Fe$_2$Co$_2$PtNi$_7$ (Pmm2, orthorhombic) by PET-OMat-S (machine-learned potential) => cell volume V 136.7 Å³, number of formula units Z 1, volume per atom 11.39 Å³
CuGaGeP$_3$ (P2, monoclinic) by r2SCAN+rVV10 => unit-cell volume 1230 Å³, number of formula units Z 11
Ge$_2$Sb$_2$Te$_5$ (R3m, rhombohedral) by rev-vdW-DF2 => unit cell volume (hexagonal axes) 829.9 Å³, number of atoms in the cell 27, volume per atom 30.74 Å³
Ir$_2$BiO$_6$ (P-31m, trigonal) by HISS (remark: not the ground state) => volume of the unit cell (9 atoms) 114.0 Å³, volume per atom 12.67 Å³